{"compound": "Mg4Nb2Se9", "space_group": "P63/m", "method": "TM", "volume of the unit cell (30 atoms) [Å³]": 702.1, "volume per atom [Å³]": 23.40}